Simulation summary

formula; symmetry; case; method; result
NaSr₂OsO₆; P2₁/c; (001)-oriented surface, outermost layer O, subsurface 2 Sr and, on the other side, outermost layer 2 O, subsurface NaOs; DFT (r2SCAN); "mean surface energy γ 0.94 J/m^2; tensile surface stress averaged over both faces and all in-plane directions -0.1 N/m"
KInBr₃; P3̄; n-type carriers; r2SCAN + spin-orbit coupling; "900 K Seebeck coefficient when doped to 1e+18 carriers per cubic centimeter -622 uV/K; 900 K Seebeck coefficient when doped to 1e+19 carriers per cubic centimeter -424 uV/K; 900 K Seebeck coefficient when doped to 1e+20 carriers per cubic centimeter -229 uV/K; 900 K Seebeck coefficient when doped to 1e+21 carriers per cubic centimeter -44 uV/K"
GaAl₂VO₆; R3; -; hybrid DFT (HSE06); max abs(m) in V atomic spheres 1.53 μ_B
Ba3Sr3PuO8; R-3m; -; DFT (r2SCAN); "E_above_hull 48 meV per atom; cohesion energy 5.49 eV per atom; crystal density 5.88 g/cm3; E_form (SOC) -3.007 eV per atom"
La₃AgAl₂; P4/mmm; -; DFT (r2SCAN); "number of electrons in occupied 5d states per La atom 2.3; occupied La 5d band center relative to the Fermi level -1.67 eV; number of electrons in occupied 4f states per La atom 0.1; occupied La 4f band center relative to the Fermi level -1.05 eV; number of electrons in occupied 4d states per Ag atom 9.8; occupied Ag 4d band center relative to the Fermi level -4.94 eV"
C₁₂H₁₄N₂O₃S; P1̄; -; r2SCAN+rVV10; "hydrostatic pressure coefficient of the energy gap -89.8 meV/GPa; computed band gap volume deformation potential 1.11 eV; computed change in the smallest direct energy gap per unit volumetric strain 1.15 eV; bulk modulus B 12.4 GPa"
Pt; Fm3̄m; -; hybrid DFT (HSE06); average DOS within approximately ±0.4 eV of the Fermi level 1.216 states/eV per atom
Pb₂CdO₂Cl₂; C2/m; (001)-oriented surface, outermost layer Cl, subsurface Pb; r2SCAN+rVV10; perpendicular relaxation of the outermost chlorine atoms away from the slab's central plane -0.04 Å
diamond cubic Si; Fd3̄m; defect pair of gold on a lattice site and interstitial iron; hybrid DFT (HSE06); "E_bind (positive means attraction) for p-type limit, EF = Ev 0.62 eV; E_bind (positive means attraction) for EF = Ev + Eg/2 0.95 eV; E_bind (positive means attraction) for n-type limit, EF = Ec 1.02 eV; E_bind (positive means attraction) for neutral pair from neutral constituents 1.11 eV"
ZnCrTeO₆; P3̄1c; -; r2SCAN + spin-orbit coupling; spin magnetization 0.24 T
Ba3SiO; Pnma; -; r2SCAN+rVV10; "rms vibrational amplitude of barium along a single axis at T = 0 K 0.044 Å; rms vibrational amplitude of silicon along a single axis at T = 0 K 0.064 Å; rms vibrational amplitude of oxygen along a single axis at T = 0 K 0.068 Å"
Sc₃GaN; Pm3̄m; -; anisotropic Eliashberg theory in r2SCAN; anisotropic Eliashberg Tc with the r2SCAN functional (incl. SOC correction, if any) 0.0 K
Ba₂Zn₂GeSi; P6̄m2; -; DFT (r2SCAN); "elastic tensor component C11 100 GPa; elastic tensor component C12 20.8 GPa; elastic tensor component C13 25.9 GPa; elastic tensor component C33 78.2 GPa; elastic tensor component C44 31.3 GPa"
Mg₇Cu₂Ga₂; C2/m; -; DFT (r2SCAN); "plasma energy ħω_p 5.20 eV; r.m.s. Fermi speed 7.65 ×10⁵ m/s; product of resistivity and mean free path 14.7 ×10⁻¹⁶ Ω m²; lowest plasma frequency ωp 4.76 eV; largest intraband plasma frequency 5.97 eV; resistivity–mean free path product along the best axis 11.8 ×10⁻¹⁶ Ω m²"
Heusler Ru₂MnGe; -; -; DFT (r2SCAN); atomic volume 13.3 Å3/atom
6H-perovskite Ba₃LaIr₂O₉; -; -; DFT (r2SCAN); density of states at the Fermi level 0.29 per eV per atom